crystal  symmetry  method  R(450 nm) [%]  R(550 nm) [%]  R(633 nm) [%]  R(650 nm) [%]
SrY₁₂Ni₆  Im3̄  r²SCAN  55  55  57  55